Calculated properties

With r2SCAN meta-GGA, we obtain for hexagonal LuCuSn (P63/mmc, hexagonal) a DOS at the Fermi level of 0.31 per eV per atom.